Computed values

HSE06 with spin–orbit coupling gives mobile holes (h⁺) in AgHg2BS4 in Pmn2_1, #31 a Seebeck coefficient at 600 K (doping 1e+18 per cm³) of 673 μV/K, a Seebeck coefficient at 600 K (doping 1e+19 per cm³) of 475 μV/K, a Seebeck coefficient at 600 K (doping 1e+20 per cm³) of 282 μV/K and a Seebeck coefficient at 600 K (doping 1e+21 per cm³) of 120 μV/K. r²SCAN with HSE06 band edges gives a cerium atom occupying a lanthanum lattice site (Ce(La)) in perovskite LaTmO3 (at the defect's most favorable μ limit) a formation energy with Fermi level in mid gap of 0.17 eV.